crystal	space group	case	method	result
HfSH2	I4mm, tetragonal	cell parameters taken from HfSeH2	DFT-r2SCAN	average nearest-neighbor distance 2.128 Å; average nearest-neighbor distance at the 13-coordinate S site 2.781 Å
Hf2PdIr	Fm-3m, cubic	cell parameters taken from Hf2MnIr	DFT-r2SCAN	average nearest-neighbor distance 2.772 Å; average nearest-neighbor distance at the 8-coordinate Pd site 2.772 Å
YScN2(001) slab	I4_1/amd, tetragonal	slab thickness = 7.0 Å	DFT-HSE06	average nearest-neighbor distance 2.223 Å; separation of the film's two opposite outermost atomic planes 4.815 Å; minimum nearest-neighbour distance 2.098 Å
SnSi5	I-4m2, tetragonal	ε = +3% along [001], all other strain components zero	DFT-r2SCAN	average nearest-neighbor distance 2.432 Å; shortest Sn–neighbor distance in the first coordination shell 2.577 Å; first-shell Sn bond distance (max.) 2.577 Å
Y2Cu2Zn	Immm	on the lattice of Y2Pt2Zn	DFT-r2SCAN	average nearest-neighbor distance 2.701 Å; average nearest-neighbor distance at the 10-coordinate Cu site 2.905 Å
AcAg2BS4	I222, orthorhombic	ε = -3.6% along [100], all other strain components zero	DFT-r2SCAN	average nearest-neighbor distance 2.217 Å; shortest Ag–neighbor distance in the first coordination shell 2.512 Å; first-shell Ag bond distance (max.) 2.541 Å
A-site-ordered spinel CuInCr4Se8	-	noncollinear tetrahedral spin configuration	DFT-PBEsol	average nearest-neighbor distance 2.483 Å
Fe4Ga3	I4/mmm, tetragonal	cell parameters taken from Fe4Al3	DFT-r2SCAN	average nearest-neighbor distance 2.503 Å; average nearest-neighbor distance at the 14-coordinate Ga site 2.753 Å